Calculated properties

According to r2SCAN+U, LiWSb₂O₈ (Cmmm) has an energy above hull of 91 meV/atom and a density of 6.89 g/cm³.